Computed values

We ran MACE-MPA-0 (machine-learned potential) on CsCaN3O6 [R3] and found that its cell volume V (hexagonal axes) is 547.1 Å³, its number of atoms in the cell is 33 and its volume per atom is 16.58 Å³.
When Tl2NaSmCl6 [Fm-3m] is calculated with SCAN+rVV10, the cell volume V is 1164 Å³ and the number of formula units Z is 4.
We ran MS2 on PbGeSeO6 [P312] and found that its cell volume V (Z = 1) is 115.7 Å³.
We ran DFT-PBEsol on MgCd2Se3 [I-4m2] and found that its cell volume V (Z = 2) is 330.2 Å³.
We ran MACE-MPA-0 (machine-learned potential) on Sc4ZrO [C2/c] and found that its cell volume V (Z = 4) is 474.5 Å³.
We ran DFT-HSE06 on Ac2Lu2TeS5 [Amm2] and found that its cell volume V is 528.5 Å³ and its number of formula units Z is 2.
We ran DFT-r2SCAN on CuGeF6 [P2_1/c] and found that its cell volume V is 364.2 Å³, its number of formula units Z is 4 and its volume per atom is 11.38 Å³.
When CrIrGa [P3m1] is calculated with DFT-HSE06, the cell volume V (6 atoms) is 85.28 Å³ and the volume per atom is 14.21 Å³.
When MoAs2 [P6_3/mmc] is calculated with AM05, the cell volume V (Z = 2) is 111.1 Å³.
When PdPtAgGa [I4/mmm] is calculated with AM05, the cell volume V is 239.9 Å³, the number of formula units Z is 4 and the volume per atom is 14.99 Å³.
We ran DFT-HSE06 on ThCr2Si2-type SrRh2As2 and found that its cell volume V (Z = 2) is 196.5 Å³.
We ran DFT (LDA) on ZrTiN2 [R-3m] and found that its cell volume V (hexagonal axes, 12 atoms) is 123.9 Å³.